First-principles data

When beta-CdAg$_2$I$_4$ (space group I-42m) is calculated with r²SCAN+D4, the cell volume per atom is 37.3 Å^3/atom.